Calculated properties

compound & symmetry & method & enthalpy of formation [eV per atom] \\
\hline
ZnP2S6 & C2/c & r²SCAN & -0.35 \\